Simulation summary

According to r²SCAN shifted to the HSE06 gap, AgCuHgSiS4 (I-4) has a calculated E$_{onset}$ − E$_{g}$ of 0.03 eV, a direct optical absorption onset E$_{onset}$ at 10 μm⁻¹ of 2.49 eV, an α$_{direct}$ at λ = 589 nm of 5.1 per μm and an ideal solar cell efficiency for a 0.5 μm thick absorber with direct absorption only of 30.5 %.
According to r²SCAN, BeSeO3 (Pbca) has a m$_{e}$* (DOS) of 4.5 m_0, an effective density of states in the conduction band at 300 K of 2.4e+20 per cm³, an energy of the next conduction band above the lowest one of 0.00 eV, a hole effective mass of 3.3 m_0, a valence-band density-of-states effective mass of 7.4 m_0 and a N$_{v}$ at 300 K of 5.1e+20 per cm³.
At the r²SCAN level, Ca2Pt3Ga (R-3m) shows a bulk modulus B$_{0}$ of 127 GPa.
At the HISS+SOC level, In2Ga2SbAs3 (P3m1) (remark: doubtful) shows a calculated minimum direct energy gap of 0.259 eV.
At the r²SCAN+U level, Ca$_{3}$Mo$_{2}$O$_{7}$ (Cc) shows an ω$_{max}$ of 743 cm⁻¹, a highest longitudinal-optic mode frequency at the Brillouin zone centre of 742 cm⁻¹, an average phonon frequency ⟨ω⟩ of 332 cm⁻¹, a θ$_{D}$ (from mean phonon frequency) of 637 K, a widest phononic band gap of 31 cm⁻¹ and a zero-point energy of 61.8 meV atom⁻¹.
According to r²SCAN, HgSO4 (Pmn21) has a specific heat at constant volume at 298 K of 0.343 J/g·K.
According to r²SCAN, Ta5WMn4 (P4/mmm) (at 12 GPa) has a density of states within about 0.2 eV of the Fermi energy of 0.464 states/eV per atom.
At the HSE06 level, Na4H2O2BrCl (Pm) (-2% uniaxial strain along [010]) shows a frequency of the lowest Γ-point optical mode (negative values denote imaginary frequencies) of 66.38 cm⁻¹.
According to r²SCAN, EuZnSbF (P4/nmm) has a Sb 5s orbital occupancy per atom of 1.6, a barycentre of the filled part of the Sb 5s band referenced to the valence band edge E$_{v}$ of -9.94 eV, a Sb 5p orbital occupancy per atom of 4.3, a barycentre of the filled part of the Sb 5p band referenced to the valence band edge E$_{v}$ of -3.09 eV, a F 2p orbital occupancy per atom of 5.5 and a barycentre of the filled part of the F 2p band referenced to the valence band edge E$_{v}$ of -7.22 eV.
At the DD-r²SCANH level, MgBi2Te4 (R-3m) (+2.4% shear strain between [0001] and [1-100]) shows a calculated minimum direct energy gap of 1.238 eV.
At the r²SCAN level, Na$_{2}$S$_{4}$O$_{6}$·2H$_{2}$O (C2) shows a centre wavenumber of the strongest Raman band of 380 cm⁻¹, an area percentage of the strongest Raman peak of 10, a scattering efficiency of the strongest Raman-active phonon of 65 ×10⁻⁹ per cm per sr, a total Raman scattering efficiency of 680 ×10⁻⁹ per cm per sr and an orientationally averaged clamped-ion permittivity of 2.54.
At the r²SCAN level, Zr$_{2}$Fe$_{2}$Rh$_{2}$GaAl (P$\bar{4}$m2) shows a maximum integrated spin magnetization within an atomic sphere of 2.50 μB, a splitting between spin-up and spin-down bands averaged over the top 1 eV of filled states of 0.105 eV, an average spin splitting within 1 eV above the conduction band minimum of 0.11 eV, a largest transport spin polarization of 28 % and an energy of the most stable non-altermagnetic spin configuration with respect to the most stable altermagnetic one of 54 meV per magnetic atom.
According to r²SCAN+rVV10 with HSE06 band edges, an arsenic-on-gallium antisite defect in InGa$_{2}$As$_{3}$ (Cc) (4a position with (x, y, z) = (0.0, 0.42, -0.0)) has a photoluminescence linewidth at 300 K for recombination of a conduction-band electron with the defect in charge state +2 of 0.24 eV.
According to r²SCAN, Nb$_{2}$NiSi$_{2}$ (C2/m) has a volume-normalised absorption cross-section of a small spherical particle in water over 400–700 nm of 12 μm²/μm³ and a volume-normalised absorption cross-section of a small spherical particle in water over 700–1350 nm of 4.6 μm²/μm³.
At the r²SCAN with spin–orbit coupling level, ScNbNi$_{2}$Sn$_{2}$ (R3m) (remark: The undoped crystal's own electrons and holes change the coefficient by 10 μV/K or more up to 10¹⁹ per cm³ at 600 K and up to 10²⁰ at 900 K, and the second set's often at heavier doping and lower temperature too. Those values, of which some even have their sign reversed, hang on the gap, and on giving electrons and holes the same relaxation time. HSE06 gives these bands a gap of 0.60 eV) shows an intrinsic Seebeck coefficient along the a axis at 300 K of -98 μV/K, an intrinsic Seebeck coefficient along the a axis at 600 K of -84 μV/K, an intrinsic Seebeck coefficient along the a axis at 900 K of -69 μV/K, a Seebeck coefficient S$_{c}$ of the undoped material at 300 K of -888 μV/K, a Seebeck coefficient S$_{c}$ of the undoped material at 600 K of -547 μV/K and a Seebeck coefficient S$_{c}$ of the undoped material at 900 K of -391 μV/K.
According to r²SCAN, Sr$_{2}$MgAg$_{3}$ (Cm) has a spectral position of the reflectivity minimum of 720 nm and a dip reflectance of 67 %.
At the r²SCAN level, Ge(SeO$_{3}$)$_{2}$ (P2$_{1}$/c) shows a centroid of the Ge-projected phonon DOS of 277 cm⁻¹, a centroid of the Se-projected phonon DOS of 257 cm⁻¹ and a centroid of the O-projected phonon DOS of 476 cm⁻¹.
According to r²SCAN with HSE06 band edges, Ce on Cd's site in Mg2CdZnS4 (I-42m) (remark: further charges may be stable) has a charge-state transition level (+2/+1) referenced to the VBM of 0.19 eV, a charge-state transition level (+2/+1) under the CBM of 3.27 eV, a charge-state transition level (+1/0) referenced to the VBM of 3.33 eV and a charge-state transition level (+1/0) under the CBM of 0.13 eV.
According to r²SCAN, Sc$_{3}$Ag$_{2}$Zn$_{9}$ (Immm) has a reflectivity at 450 nm of 48 %, a reflectivity at 550 nm of 58 %, a reflectivity at 633 nm of 65 % and a reflectivity at 650 nm of 66 %.
According to r²SCAN with HSE06 band edges, Cu vacancy in delafossite CuScO2 (R-3m) has a charge-state transition level (0/-1) referenced to the VBM of 0.04 eV and a charge-state transition level (0/-1) under the CBM of 3.56 eV.
At the r²SCAN level, Ti4PTe5 (C2/m) shows a real part of the dielectric function at 633 nm of 2.8 and an Im(ε) at 633 nm of 12.
At the r²SCAN level, YIrO$_{4}$ (P2$_{1}$/c) shows an energy above hull (E$_{hull}$) of 11 meV atom⁻¹, an E$_{coh}$ of 5.87 eV per atom, a density of 7.88 g cm⁻³, a formation energy per atom including spin-orbit coupling of -2.131 eV per atom and a cohesive energy with SOC of 5.77 eV per atom.
According to PBEsol+DMFT, CaRhAsF (P4/nmm) has a largest local d moment surviving at long times in the paramagnet of 0.109 μB, a largest instantaneous d-shell magnetic moment of 1.151 μB and a quasiparticle mass enhancement of 1.087.
At the r²SCAN level, Ba$_{3}$Pd$_{2}$Cd$_{2}$ (Immm) shows a calculated E$_{gap}$ of 0.00 eV.